{"formula": "tetragonal In2NiCu", "sg": "P4/mmm", "xc": "r2SCAN", "volume of the unit cell (Z = 1) [Å³]": 63.26, "volume per atom [Å³]": 15.81}
{"formula": "CdIn2", "sg": "Fm-3m", "xc": "BLYP+SOC", "volume of the conventional unit cell [Å³]": 388.9, "number of formula units Z": 4}
{"formula": "orthorhombic ErMo2GaAl3", "sg": "Fmm2", "xc": "r2SCAN", "unit-cell volume [Å³]": 472.1, "number of atoms in the cell": 28, "volume per atom [Å³]": 16.86}
{"formula": "hexagonal SnSiO4", "sg": "P-6m2", "xc": "rigid-ion Morse (force field)", "cell volume V (12 atoms) [Å³]": 270.2}
{"formula": "monoclinic La5W2O12", "sg": "C2/m", "xc": "r²SCAN+U", "unit-cell volume [Å³]": 583.7, "number of formula units Z": 2}
{"formula": "rhombohedral Cs3Bi2Mn2O9", "sg": "R32", "xc": "r²SCAN+U", "unit-cell volume (hexagonal axes) [Å³]": 922.6, "number of atoms in the cell": 48, "volume per atom [Å³]": 19.22}
{"formula": "tetragonal BaSr3Mo4O12", "sg": "P4/nmm", "xc": "r²SCAN+U", "unit cell volume (40 atoms) [Å³]": 526.8, "volume per atom [Å³]": 13.17}
{"formula": "trigonal Li5In4", "sg": "P-3m1", "xc": "PBEsol", "unit cell volume [Å³]": 169.1, "number of atoms in the cell": 9}
{"formula": "CdInGaSe4", "sg": "P222", "xc": "LDA", "unit cell volume [Å³]": 180.3, "number of formula units Z": 1, "volume per atom [Å³]": 25.76}
{"formula": "CuAu-ordered Ga2AsSb", "xc": "PBEsol", "volume of the conventional unit cell [Å³]": 102.4, "number of formula units Z": 1}
{"formula": "B2 CoAl", "sg": "Pm-3m", "xc": "PBEsol", "cell volume [Å³]": 22.47, "number of atoms in the cell": 2, "volume per atom [Å³]": 11.23}
{"formula": "Ba3Y", "sg": "Fm-3m", "xc": "WC", "unit-cell volume [Å³]": 721.5, "number of atoms in the cell": 16, "volume per atom [Å³]": 45.09}
{"formula": "Pb2FeNbO6", "sg": "P4/mmm", "xc": "CHGNet 0.3.0 (machine-learned potential)", "remark": "not the ground state", "unit cell volume [Å³]": 133.3, "number of atoms in the cell": 10}
{"formula": "orthorhombic HfMoGe2", "sg": "Imm2", "xc": "PBEsol", "volume of the unit cell [Å³]": 142.2, "number of formula units Z": 2}
{"formula": "trigonal Ru2CoAl3", "sg": "P-3m1", "xc": "MACE-MPA-0 (machine-learned potential)", "unit-cell volume [Å³]": 77.94, "number of atoms in the cell": 6}
{"formula": "trigonal CoNiAl3", "sg": "P3m1", "xc": "r2SCAN", "cell volume V [Å³]": 67.00, "number of atoms in the cell": 5}